Calculations on AsCuNpO in P4/nmm, No. 129 with PBEsol yield a density of states within about 0.2 eV of the Fermi level of 1.484 states/eV per atom, a spin polarisation near the Fermi level of 93.19 % and a largest spin moment on one atom of 2.762 μB.

Calculations on PdZnZr in Cmcm, No. 63 with r2SCAN yield an interband ε2 (0.5 eV) of 50, an interband ε2 (0.75 eV) of 40, an interband ε2 (1 eV) of 36, an interband ε2 (1.25 eV) of 28, an interband ε2 (1.5 eV) of 23 and an interband ε2 (2 eV) of 16.

With r2SCAN with spin–orbit coupling, we obtain for Co<sub>4</sub>HfTa in F-43m, No. 216 an orbital moments (spins along a, Hf) of -0.023 μB, an orbital moments (spins along a, Ta) of 0.014 μB and an orbital moments (spins along a, Co) of 0.092 μB.

With r2SCAN+rVV10, we obtain for hexagonal MgTe(10-10) with a tetragonal Ag<sub>4</sub>SiO<sub>4</sub>(101) overlayer a work of separation of 1.30 J/m², a shortest distance across of 1.92 Å and an interface dipole of -0.37 eV.